Simulation summary

compound  space group  theory  result
Y8Si3Te3Se  R-3m  r2SCAN+rVV10  4d orbital population per Y atom (occupied states) 2.0; occupied Y 4d band centre relative to E_F -2.59 eV; 3p orbital population per Si atom (occupied states) 3.3; occupied Si 3p band centre relative to E_F -1.83 eV; 5s orbital population per Te atom (occupied states) 1.6; occupied Te 5s band centre relative to E_F -12.25 eV
Al2Pd4YLa  P-6m2, #187  r2SCAN  5d orbital population per La atom (occupied states) 2.0; occupied La 5d band centre relative to E_F -2.43 eV; 4f orbital population per La atom (occupied states) 0.2; occupied La 4f band centre relative to E_F -2.34 eV; 4d orbital population per Y atom (occupied states) 1.9; occupied Y 4d band centre relative to E_F -2.65 eV
CuRu5Sc6  Immm, #71  r2SCAN  3d orbital population per Sc atom (occupied states) 1.8; occupied Sc 3d band centre relative to E_F -1.87 eV; 4d orbital population per Ru atom (occupied states) 7.6; occupied Ru 4d band centre relative to E_F -1.74 eV; 3d orbital population per Cu atom (occupied states) 9.7; occupied Cu 3d band centre relative to E_F -3.25 eV
FeMn3W2  R-3m, #166  r2SCAN  5d orbital population per W atom (occupied states) 5.1; occupied W 5d band centre relative to E_F -2.68 eV; 3d orbital population per Mn atom (occupied states) 5.8; occupied Mn 3d band centre relative to E_F -2.48 eV; 3d orbital population per Fe atom (occupied states) 6.8; occupied Fe 3d band centre relative to E_F -2.63 eV
MgBaS2  P4/nmm, #129  r2SCAN+rVV10  5p orbital population per Ba atom (occupied states) 6.0; occupied Ba 5p band center relative to the valence band maximum -12.65 eV; 3p orbital population per S atom (occupied states) 5.5; occupied S 3p band center relative to the valence band maximum -1.91 eV
UTiO5  C2/c  r2SCAN  6d orbital population per U atom (occupied states) 1.6; occupied U 6d band center relative to the valence band maximum -3.35 eV; 5f orbital population per U atom (occupied states) 2.4; occupied U 5f band center relative to the valence band maximum -2.06 eV; 3d orbital population per Ti atom (occupied states) 1.9; occupied Ti 3d band center relative to the valence band maximum -3.11 eV
YFeCoB2  I-4m2  r2SCAN  4d orbital population per Y atom (occupied states) 1.9; occupied Y 4d band centre relative to E_F -3.02 eV; 3d orbital population per Fe atom (occupied states) 6.9; occupied Fe 3d band centre relative to E_F -1.98 eV; 3d orbital population per Co atom (occupied states) 7.9; occupied Co 3d band centre relative to E_F -2.20 eV
Sc8GeTe4Se3  R-3m, #166  r2SCAN  5s orbital population per Te atom (occupied states) 1.7; occupied Te 5s band centre relative to E_F -12.56 eV; 5p orbital population per Te atom (occupied states) 4.7; occupied Te 5p band centre relative to E_F -4.16 eV; 4p orbital population per Se atom (occupied states) 4.7; occupied Se 4p band centre relative to E_F -5.30 eV
Ba4PdIn  C2/c  r2SCAN  5p orbital population per Ba atom (occupied states) 6.0; occupied Ba 5p band centre relative to E_F -14.51 eV; 4d orbital population per Pd atom (occupied states) 9.7; occupied Pd 4d band centre relative to E_F -2.83 eV; 5s orbital population per In atom (occupied states) 1.7; occupied In 5s band centre relative to E_F -4.96 eV
Pd6CaAs4  P-6m2, #187  r2SCAN  4d orbital population per Pd atom (occupied states) 9.2; occupied Pd 4d band centre relative to E_F -3.46 eV; 4s orbital population per As atom (occupied states) 1.7; occupied As 4s band centre relative to E_F -11.75 eV; 4p orbital population per As atom (occupied states) 3.6; occupied As 4p band centre relative to E_F -4.24 eV
GaInZn3O6  Cm, #8  r2SCAN  4s orbital population per Ga atom (occupied states) 0.5; occupied Ga 4s band center relative to the valence band maximum -6.50 eV; 4p orbital population per Ga atom (occupied states) 0.8; occupied Ga 4p band center relative to the valence band maximum -4.52 eV; 2p orbital population per O atom (occupied states) 5.2; occupied O 2p band center relative to the valence band maximum -2.94 eV
YSiBO5  P3_1, #144  r2SCAN  2p orbital population per O atom (occupied states) 5.0; occupied O 2p band center relative to the valence band maximum -3.10 eV